Calculated properties

r2SCAN+rVV10 predicts that a Sr3V2O8 (01-12) (R-3m)/CdF2 (110) (Fm-3m) stack has a work per unit area to separate the interface into two free surfaces of 1.32 J m⁻², a shortest interfacial contact distance of 2.17 Å and an interface dipole potential step ΔV of -0.203 eV.
r2SCAN+rVV10 gives a Ba2ZnAs2 (110) (Ibam)/MgF2 (110) (P42/mnm) stack a work per unit area to separate the interface into two free surfaces of 0.338 J m⁻², a shortest interfacial contact distance of 2.65 Å and an interface dipole potential step ΔV of -0.779 eV.
r2SCAN+rVV10 gives a Ge2Sb2Te5 (0001) (P-3m1)/GaSe (0001) (P63/mmc) stack a work per unit area to separate the interface into two free surfaces of 0.22 J m⁻², a shortest interfacial contact distance of 3.74 Å and an interface dipole potential step ΔV of 0.07 eV.
r2SCAN+rVV10 gives Pm-3m FeRh(110) on Cmc21 BaMgF4(010) (remark: this method failed a lab check: work of separation) a work per unit area to separate the interface into two free surfaces of 0.833 J m⁻².
r2SCAN+rVV10 gives R-3m MgCN2(01-12) on C2/m HgCdO2(100) a work per unit area to separate the interface into two free surfaces of 0.749 J m⁻², a shortest interfacial contact distance of 2.08 Å and an interface dipole potential step ΔV of 0.0773 eV.
r2SCAN+rVV10 gives a RuP2 (010) (Pnnm)/ScAl3N4 (010) (Cm) [wurtzite (11-20)] stack a work per unit area to separate the interface into two free surfaces of 1.72 J m⁻², a shortest interfacial contact distance of 1.71 Å and an interface dipole potential step ΔV of 2.06 eV.
r2SCAN+rVV10 gives an YNi2 (111) (Fd-3m)/Ba2PbO4 (001) (I4/mmm) stack (remark: this method failed a lab check: work of separation) a work per unit area to separate the interface into two free surfaces of 2.48 J m⁻².
r2SCAN+rVV10 gives an In (001) (I4/mmm)/TaSe3 (10-1) (P21/m) stack a work per unit area to separate the interface into two free surfaces of 0.523 J m⁻², a shortest interfacial contact distance of 2.93 Å and a contact potential difference Φ(In) − Φ(TaSe3) of -1.14 eV.